First-principles data

compound & space group & system & functional & n (film, λ = 248 nm) & imaginary refractive index k of the film at 248 nm \\
\hline
triclinic Bi3La19S29Sr5 & No. 1 & gap: HSE06, wavelength: 248, period: 100, width: 30, height: 150 & r²SCAN with the gap of HSE06, with independent particles & 2.76 & 1.68 \\